Computed values

When Y4Pd2Ga5 [P2/m] is calculated with r2SCAN, the small-sphere absorption in water over the 400–700 nm range is 20 μm²/μm³ and the small-sphere absorption in water over the 700–1350 nm range is 4.8 μm²/μm³.